Computed values

Fe3Ni2Pd2 [Cmmm] / DFT-r2SCAN / interband imaginary permittivity ε″ at 0.5 eV 50 / interband imaginary permittivity ε″ at 0.75 eV 36 / interband imaginary permittivity ε″ at 1 eV 32 / interband imaginary permittivity ε″ at 1.25 eV 30 / interband imaginary permittivity ε″ at 1.5 eV 30 / interband imaginary permittivity ε″ at 2 eV 25
Pt₂Cu₃Zn₈ [C2/m, no. 12] / DFT-r2SCAN / interband imaginary permittivity ε″ at 0.5 eV 111 / interband imaginary permittivity ε″ at 0.75 eV 72 / interband imaginary permittivity ε″ at 1 eV 48 / interband imaginary permittivity ε″ at 1.25 eV 33 / interband imaginary permittivity ε″ at 1.5 eV 22 / interband imaginary permittivity ε″ at 2 eV 13
CaPdSn₃ [I4mm, no. 107] / DFT-r2SCAN / interband imaginary permittivity ε″ at 0.5 eV 85 / interband imaginary permittivity ε″ at 0.75 eV 53 / interband imaginary permittivity ε″ at 1 eV 25 / interband imaginary permittivity ε″ at 1.25 eV 19 / interband imaginary permittivity ε″ at 1.5 eV 22 / interband imaginary permittivity ε″ at 2 eV 26
Pd4CuGa [Cmmm] / DFT-r2SCAN / interband imaginary permittivity ε″ at 0.5 eV 59 / interband imaginary permittivity ε″ at 0.75 eV 35 / interband imaginary permittivity ε″ at 1 eV 33 / interband imaginary permittivity ε″ at 1.25 eV 27 / interband imaginary permittivity ε″ at 1.5 eV 22 / interband imaginary permittivity ε″ at 2 eV 14